DFT results

According to DFT (r2SCAN), the calcium platinum scandium oxide Ca₂PtScO₆ in P2₁/c, monoclinic has a lattice vibrational free energy at 50 K of 62 meV per atom, a lattice vibrational free energy at 100 K of 60 meV per atom, a lattice vibrational free energy at 200 K of 52 meV per atom, a lattice vibrational free energy at 298 K of 35 meV per atom, a lattice vibrational free energy at 600 K of -52 meV per atom and a lattice vibrational free energy at 1000 K of -225 meV per atom. According to DFT (r2SCAN), LiAsF₆ in R3̄, rhombohedral has a lattice vibrational free energy at 50 K of 65 meV per atom, a lattice vibrational free energy at 100 K of 63 meV per atom, a lattice vibrational free energy at 200 K of 52 meV per atom, a lattice vibrational free energy at 298 K of 34 meV per atom, a lattice vibrational free energy at 600 K of -57 meV per atom and a lattice vibrational free energy at 1000 K of -233 meV per atom. At the r2SCAN+U level, double perovskite MnCoY₂O₆ shows a lattice vibrational free energy at 50 K of 65 meV per atom, a lattice vibrational free energy at 100 K of 64 meV per atom, a lattice vibrational free energy at 200 K of 56 meV per atom, a lattice vibrational free energy at 298 K of 41 meV per atom, a lattice vibrational free energy at 600 K of -42 meV per atom and a lattice vibrational free energy at 1000 K of -208 meV per atom. According to DFT (r2SCAN), TaEuNaKO₅ in P4/nmm, tetragonal has a lattice vibrational free energy at 50 K of 56 meV per atom, a lattice vibrational free energy at 100 K of 54 meV per atom, a lattice vibrational free energy at 200 K of 41 meV per atom, a lattice vibrational free energy at 298 K of 20 meV per atom, a lattice vibrational free energy at 600 K of -82 meV per atom and a lattice vibrational free energy at 1000 K of -274 meV per atom. According to DFT (r2SCAN), Fe₁₅Ir intermetallic in Pm3̄m, cubic has a lattice vibrational free energy at 50 K of 40 meV per atom, a lattice vibrational free energy at 100 K of 38 meV per atom, a lattice vibrational free energy at 200 K of 25 meV per atom, a lattice vibrational free energy at 298 K of 2 meV per atom, a lattice vibrational free energy at 600 K of -110 meV per atom and a lattice vibrational free energy at 1000 K of -318 meV per atom. At the r2SCAN+rVV10 level, Si₂SeS₃ in Cm, monoclinic shows a lattice vibrational free energy at 50 K of 52 meV per atom, a lattice vibrational free energy at 100 K of 48 meV per atom, a lattice vibrational free energy at 200 K of 32 meV per atom, a lattice vibrational free energy at 298 K of 8 meV per atom, a lattice vibrational free energy at 600 K of -105 meV per atom and a lattice vibrational free energy at 1000 K of -312 meV per atom. According to r2SCAN+U, the cobalt tin fluoride CoSnF₆ in R3̄, rhombohedral has a lattice vibrational free energy at 50 K of 53 meV per atom, a lattice vibrational free energy at 100 K of 50 meV per atom, a lattice vibrational free energy at 200 K of 38 meV per atom, a lattice vibrational free energy at 298 K of 17 meV per atom, a lattice vibrational free energy at 600 K of -86 meV per atom and a lattice vibrational free energy at 1000 K of -280 meV per atom. At the DFT (r2SCAN) level, YPt₄In₄ intermetallic in P6₃/mmc, hexagonal shows a lattice vibrational free energy at 50 K of 20 meV per atom, a lattice vibrational free energy at 100 K of 14 meV per atom, a lattice vibrational free energy at 200 K of -13 meV per atom, a lattice vibrational free energy at 298 K of -52 meV per atom, a lattice vibrational free energy at 600 K of -215 meV per atom and a lattice vibrational free energy at 1000 K of -491 meV per atom. At the DFT (r2SCAN) level, CdSeO4 in Pmn21 shows a lattice vibrational free energy at 50 K of 68 meV per atom, a lattice vibrational free energy at 100 K of 66 meV per atom, a lattice vibrational free energy at 200 K of 53 meV per atom, a lattice vibrational free energy at 298 K of 32 meV per atom, a lattice vibrational free energy at 600 K of -66 meV per atom and a lattice vibrational free energy at 1000 K of -251 meV per atom. According to DFT (r2SCAN), the yttrium germanide YGe in Pnma, orthorhombic has a lattice vibrational free energy at 50 K of 27 meV per atom, a lattice vibrational free energy at 100 K of 24 meV per atom, a lattice vibrational free energy at 200 K of 4 meV per atom, a lattice vibrational free energy at 298 K of -27 meV per atom, a lattice vibrational free energy at 600 K of -166 meV per atom and a lattice vibrational free energy at 1000 K of -410 meV per atom. According to r2SCAN+rVV10, the zirconium tin fluoride ZrSnF₆ in P2/c, monoclinic has a lattice vibrational free energy at 50 K of 48 meV per atom, a lattice vibrational free energy at 100 K of 45 meV per atom, a lattice vibrational free energy at 200 K of 32 meV per atom, a lattice vibrational free energy at 298 K of 10 meV per atom, a lattice vibrational free energy at 600 K of -97 meV per atom and a lattice vibrational free energy at 1000 K of -297 meV per atom. At the r2SCAN+rVV10 level, In₄As₃P in Pmm2, orthorhombic shows a lattice vibrational free energy at 50 K of 29 meV per atom, a lattice vibrational free energy at 100 K of 24 meV per atom, a lattice vibrational free energy at 200 K of 2 meV per atom, a lattice vibrational free energy at 298 K of -31 meV per atom, a lattice vibrational free energy at 600 K of -175 meV per atom and a lattice vibrational free energy at 1000 K of -426 meV per atom. At the r2SCAN+U level, CoSiO₃ orthopyroxene shows a lattice vibrational free energy at 50 K of 86 meV per atom, a lattice vibrational free energy at 100 K of 85 meV per atom, a lattice vibrational free energy at 200 K of 79 meV per atom, a lattice vibrational free energy at 298 K of 66 meV per atom, a lattice vibrational free energy at 600 K of -6 meV per atom and a lattice vibrational free energy at 1000 K of -154 meV per atom. According to r2SCAN+rVV10, NaB3H8 in Pmn21 has a lattice vibrational free energy at 50 K of 199 meV per atom, a lattice vibrational free energy at 100 K of 198 meV per atom, a lattice vibrational free energy at 200 K of 193 meV per atom, a lattice vibrational free energy at 298 K of 184 meV per atom, a lattice vibrational free energy at 600 K of 137 meV per atom and a lattice vibrational free energy at 1000 K of 38 meV per atom. At the r2SCAN+rVV10 level, the copper gallium tin selenide CuGaSnSe₄ in I4̄, tetragonal shows a lattice vibrational free energy at 50 K of 27 meV per atom, a lattice vibrational free energy at 100 K of 21 meV per atom, a lattice vibrational free energy at 200 K of -2 meV per atom, a lattice vibrational free energy at 298 K of -36 meV per atom, a lattice vibrational free energy at 600 K of -183 meV per atom and a lattice vibrational free energy at 1000 K of -438 meV per atom. At the r2SCAN+rVV10 level, Bi2Sb2S3 in R-3m shows a lattice vibrational free energy at 50 K of 23 meV per atom, a lattice vibrational free energy at 100 K of 16 meV per atom, a lattice vibrational free energy at 200 K of -10 meV per atom, a lattice vibrational free energy at 298 K of -47 meV per atom, a lattice vibrational free energy at 600 K of -206 meV per atom and a lattice vibrational free energy at 1000 K of -477 meV per atom. At the DFT (r2SCAN) level, Ba₃BiB₃O₉ in R3̄, rhombohedral shows a lattice vibrational free energy at 50 K of 79 meV per atom, a lattice vibrational free energy at 100 K of 76 meV per atom, a lattice vibrational free energy at 200 K of 63 meV per atom, a lattice vibrational free energy at 298 K of 42 meV per atom, a lattice vibrational free energy at 600 K of -55 meV per atom and a lattice vibrational free energy at 1000 K of -236 meV per atom. According to r2SCAN+rVV10, C₆H₁₄N₄ in C2/c, monoclinic has a lattice vibrational free energy at 50 K of 237 meV per atom, a lattice vibrational free energy at 100 K of 236 meV per atom, a lattice vibrational free energy at 200 K of 230 meV per atom, a lattice vibrational free energy at 298 K of 222 meV per atom, a lattice vibrational free energy at 600 K of 177 meV per atom and a lattice vibrational free energy at 1000 K of 86 meV per atom. At the DFT (r2SCAN) level, ScPtP in Pnma shows a lattice vibrational free energy at 50 K of 37 meV per atom, a lattice vibrational free energy at 100 K of 33 meV per atom, a lattice vibrational free energy at 200 K of 16 meV per atom, a lattice vibrational free energy at 298 K of -12 meV per atom, a lattice vibrational free energy at 600 K of -138 meV per atom and a lattice vibrational free energy at 1000 K of -364 meV per atom. According to DFT (r2SCAN), SrRuO4 in I41/a has a lattice vibrational free energy at 50 K of 60 meV per atom, a lattice vibrational free energy at 100 K of 57 meV per atom, a lattice vibrational free energy at 200 K of 43 meV per atom, a lattice vibrational free energy at 298 K of 21 meV per atom, a lattice vibrational free energy at 600 K of -84 meV per atom and a lattice vibrational free energy at 1000 K of -279 meV per atom. At the DFT (r2SCAN) level, the rubidium thallium indium oxide Rb₃TlIn₂O₆ in C2/m, monoclinic shows a lattice vibrational free energy at 50 K of 44 meV per atom, a lattice vibrational free energy at 100 K of 41 meV per atom, a lattice vibrational free energy at 200 K of 26 meV per atom, a lattice vibrational free energy at 298 K of 1 meV per atom, a lattice vibrational free energy at 600 K of -114 meV per atom and a lattice vibrational free energy at 1000 K of -325 meV per atom. At the DFT (r2SCAN) level, BeAg₂SiS₄ in I4̄, tetragonal shows a lattice vibrational free energy at 50 K of 47 meV per atom, a lattice vibrational free energy at 100 K of 43 meV per atom, a lattice vibrational free energy at 200 K of 26 meV per atom, a lattice vibrational free energy at 298 K of 1 meV per atom, a lattice vibrational free energy at 600 K of -118 meV per atom and a lattice vibrational free energy at 1000 K of -332 meV per atom. According to DFT (r2SCAN), the cadmium phosphide CdP₄ in P2₁/c, monoclinic has a lattice vibrational free energy at 50 K of 46 meV per atom, a lattice vibrational free energy at 100 K of 43 meV per atom, a lattice vibrational free energy at 200 K of 27 meV per atom, a lattice vibrational free energy at 298 K of 3 meV per atom, a lattice vibrational free energy at 600 K of -112 meV per atom and a lattice vibrational free energy at 1000 K of -323 meV per atom. At the DFT (r2SCAN) level, Ba2RhO3F in P4/nmm shows a lattice vibrational free energy at 50 K of 44 meV per atom, a lattice vibrational free energy at 100 K of 41 meV per atom, a lattice vibrational free energy at 200 K of 26 meV per atom, a lattice vibrational free energy at 298 K of 1 meV per atom, a lattice vibrational free energy at 600 K of -115 meV per atom and a lattice vibrational free energy at 1000 K of -328 meV per atom. At the r2SCAN+rVV10 level, the gold aluminum telluride AuAl₅Te₈ in P4̄2m, tetragonal shows a lattice vibrational free energy at 50 K of 29 meV per atom, a lattice vibrational free energy at 100 K of 22 meV per atom, a lattice vibrational free energy at 200 K of -2 meV per atom, a lattice vibrational free energy at 298 K of -38 meV per atom, a lattice vibrational free energy at 600 K of -188 meV per atom and a lattice vibrational free energy at 1000 K of -447 meV per atom. At the DFT (r2SCAN) level, the lanthanum palladium iridium oxide LaPdIrO₆ in P3̄1c, trigonal shows a lattice vibrational free energy at 50 K of 63 meV per atom, a lattice vibrational free energy at 100 K of 61 meV per atom, a lattice vibrational free energy at 200 K of 50 meV per atom, a lattice vibrational free energy at 298 K of 32 meV per atom, a lattice vibrational free energy at 600 K of -61 meV per atom and a lattice vibrational free energy at 1000 K of -239 meV per atom. At the DFT (r2SCAN) level, the sodium sulfide NaS₂ in I4̄2d, tetragonal shows a lattice vibrational free energy at 50 K of 35 meV per atom, a lattice vibrational free energy at 100 K of 30 meV per atom, a lattice vibrational free energy at 200 K of 10 meV per atom, a lattice vibrational free energy at 298 K of -20 meV per atom, a lattice vibrational free energy at 600 K of -154 meV per atom and a lattice vibrational free energy at 1000 K of -391 meV per atom. At the DFT (r2SCAN) level, MnP-type FeAs in Pnma, orthorhombic shows a lattice vibrational free energy at 50 K of 37 meV per atom, a lattice vibrational free energy at 100 K of 35 meV per atom, a lattice vibrational free energy at 200 K of 21 meV per atom, a lattice vibrational free energy at 298 K of -3 meV per atom, a lattice vibrational free energy at 600 K of -119 meV per atom and a lattice vibrational free energy at 1000 K of -332 meV per atom. At the DFT (r2SCAN) level, MgGa2GeN4 in I-42m shows a lattice vibrational free energy at 50 K of 81 meV per atom, a lattice vibrational free energy at 100 K of 80 meV per atom, a lattice vibrational free energy at 200 K of 74 meV per atom, a lattice vibrational free energy at 298 K of 62 meV per atom, a lattice vibrational free energy at 600 K of -9 meV per atom and a lattice vibrational free energy at 1000 K of -156 meV per atom. According to DFT (r2SCAN), BaLiBO₃ in P2₁/c, monoclinic has a lattice vibrational free energy at 50 K of 84 meV per atom, a lattice vibrational free energy at 100 K of 83 meV per atom, a lattice vibrational free energy at 200 K of 73 meV per atom, a lattice vibrational free energy at 298 K of 56 meV per atom, a lattice vibrational free energy at 600 K of -28 meV per atom and a lattice vibrational free energy at 1000 K of -191 meV per atom.